Simulation summary

- Na3AlF6 (sodium aluminum fluoride) in I4/mmm: r2SCAN0 calculated band gap 8.61 eV
- SrHg3Ti4O12 (strontium mercury titanium oxide) in R-3: r²SCAN high-frequency dielectric constant ε∞ (r2SCAN) 6.62